| Crystal | Symmetry | System | Method | Remark | Result |
|---|---|---|---|---|---|
| Pt2 Rh7(10-10) slab | P-31m | 8.1 Å film | MACE-MPA-0 (machine-learned potential) | - | surface energy 2.32 J/m² |
| In1 Sc1 Y1 Zn1 | F-43m | - | r²SCAN+SOC | - | calculated band gap 0.00 eV |
| Cu1 Se3 Ta1 | Pnma | - | DFT (r2SCAN) | - | calculated least direct gap 0.42 eV; calculated band gap with spin-orbit coupling 0.34 eV |
| Ba8Ru7O24 | P-3m1 | - | DFT (r2SCAN) | - | mean surface energy of the equilibrium shape 0.68 J/m²; elongation of the equilibrium shape 1; sphericity of the equilibrium shape 0.85; formation energy of a 5 nm particle -1.981 eV per atom |
| Zn2SeS | P-4m2 | - | DD-RSH-CAM with spin-orbit coupling | - | calculated band gap 3.28 eV |
| SrMgCl4 | I41/a | - | r²SCAN+rVV10 shifted to the HSE06 gap | - | refractive index at long wavelengths 1.69; electronic permittivity 2.87; refractive index at 589 nm 1.71; birefringence at long wavelengths 0.001; birefringence at 589 nm 0.001; Abbe number 49 |
| Ag2 Al1 Ba8 | Cm | - | DFT (r2SCAN) | - | magnetisation 0.011 T; spin polarisation at Fermi level 19 % |
| Zn3HgSe4 | Fmm2 | Amm2 order | DFT (PBEsol) | - | volume 23.9 Å³ per atom |
| Ir1 Sn2 Sr1 Zn1 | P4/nmm | - | DFT (r2SCAN) | - | interband ε2 (3 eV) 11; interband ε2 (5 eV) 6.1 |
| BT4 (BaTi<sub>4</sub>O<sub>9</sub>) | Pmmn | small hole polaron | DFT (r2SCAN) | - | trapping energy 0.71 eV; level above valence band 1.78 eV; distortion energy 1.07 eV; hopping barrier 0.18 eV |
| Ga4 O1 Se4 | Cm | - | DFT (r2SCAN) | - | density 4.66 g/cm³; energy above competing phases 56 meV/atom; cohesive energy 3.60 eV/atom |
| BiInS3 | P21/m | Er on Bi's site | hybrid DFT (HSE06) | further charges may be stable; 4f levels left out | transition level above valence band (+2/0) 0.27 eV; transition level below conduction band (+2/0) 1.70 eV |
| Ho2PbC | P63/mmc | - | DFT (r2SCAN) | - | formation energy -0.69 eV per atom |
| Pb3 S2 Se2 Sn1 | Cmmm | at 6 GPa | DFT (PBEsol) | - | calculated band gap 0.00 eV |
| K1 La1 Se4 Si1 | P2<sub>1</sub> | - | r²SCAN+rVV10 and r²SCAN | - | strongest infrared line 454 cm-1; strongest infrared line's intensity 341 km/mol; total infrared intensity 1451 km/mol; highest polar longitudinal frequency 473 cm-1 |
| Ag3 Ga2 Sn2 | P-1 | - | DFT (r2SCAN) | - | formation energy 0.12 eV per atom |